When CaLaAu<sub>3</sub> intermetallic (space group Cmcm, #63) is calculated with r2SCAN, the lanthanum 5d occupation number per atom is 2.1, the mean energy of the filled lanthanum 5d states measured from the Fermi level is -2.79 eV, the lanthanum 4f occupation number per atom is 0.2, the mean energy of the filled lanthanum 4f states measured from the Fermi level is -2.38 eV, the gold 5d occupation number per atom is 9.7 and the mean energy of the filled gold 5d states measured from the Fermi level is -4.75 eV. We ran r2SCAN on the manganese vanadium selenide MnV<sub>4</sub>Se<sub>8</sub> (space group F-43m, #216) and found that its manganese 3d occupation number per atom is 5.3, its DOS-weighted average of E − E<sub>VBM</sub> over occupied Mn 3d states is -2.95 eV, its vanadium 3d occupation number per atom is 3.7, its DOS-weighted average of E − E<sub>VBM</sub> over occupied V 3d states is -2.07 eV, its selenium 4p occupation number per atom is 4.6 and its DOS-weighted average of E − E<sub>VBM</sub> over occupied Se 4p states is -3.04 eV. We ran r2SCAN on the europium rhodium boride Eu<sub>3</sub>Rh<sub>8</sub>B<sub>6</sub> (space group Fmmm, #69) and found that its boron 2p occupation number per atom is 2.3 and its mean energy of the filled boron 2p states measured from the Fermi level is -4.12 eV. We ran r2SCAN on SrAgZnSn2 (space group I-4m2) and found that its tin 5p occupation number per atom is 3.6 and its mean energy of the filled tin 5p states measured from the Fermi level is -2.68 eV. When PdPt<sub>9</sub>Ga<sub>2</sub> intermetallic (space group P4/mmm, #123) is calculated with r2SCAN, the palladium 4d occupation number per atom is 9.2, the mean energy of the filled palladium 4d states measured from the Fermi level is -2.81 eV, the platinum 5d occupation number per atom is 8.9, the mean energy of the filled platinum 5d states measured from the Fermi level is -3.46 eV, the gallium 4s occupation number per atom is 1.2 and the mean energy of the filled gallium 4s states measured from the Fermi level is -7.46 eV. We ran r2SCAN on MgPd<sub>2</sub>Au<sub>8</sub> intermetallic (space group Immm, #71) and found that its palladium 4d occupation number per atom is 9.5, its mean energy of the filled palladium 4d states measured from the Fermi level is -2.32 eV, its gold 5d occupation number per atom is 9.8 and its mean energy of the filled gold 5d states measured from the Fermi level is -4.26 eV. We ran r2SCAN+rVV10 on the rubidium promethium samarium telluride Rb<sub>2</sub>PmSmTe<sub>4</sub> (space group P2/m, #10) and found that its tellurium 5p occupation number per atom is 4.8 and its DOS-weighted average of E − E<sub>VBM</sub> over occupied Te 5p states is -1.56 eV. When HfBiGe<sub>2</sub>O<sub>8</sub> (space group I-4m2, #119) is calculated with r2SCAN, the germanium 4s occupation number per atom is 0.5, the mean energy of the filled germanium 4s states measured from the Fermi level is -7.96 eV, the germanium 4p occupation number per atom is 0.9, the mean energy of the filled germanium 4p states measured from the Fermi level is -5.02 eV, the oxygen 2p occupation number per atom is 5.0 and the mean energy of the filled oxygen 2p states measured from the Fermi level is -3.49 eV.